Calculated properties

When AlSi3C3N (space group C2221) is calculated with r2SCAN+D4, the unit-cell volume (Z = 4) is 329.6 Å³.

We ran DFT (r2SCAN) on Mg6ZnGa (space group Pm-3) and found that its conventional cell volume (8 atoms) is 160.7 Å³.